DFT results

When Ni$_5$Cu$_2$ (C2/m, #12) is calculated with r2SCAN (remark: the magnetic order is undecided), the magnetic moment is 0.00 μB/formula unit.